{"compound": "Ba₂ScO₃", "space_group": "Immm", "system": "+0.75% uniaxial strain along [001]", "method": "MACE-MPA-0 (machine-learned potential)", "average volume per atom [A^3/atom]": 19.5}
{"compound": "Rh4Zn3As", "space_group": "P4/mmm", "method": "r2SCAN+rVV10", "calculated density [g/cm^3]": 10.68, "decomposition energy ΔE_d (compound minus competing phases) [meV per atom]": 29, "cohesive energy per atom [eV per atom]": 4.41, "DOS at the Fermi level [per eV per atom]": 0.25}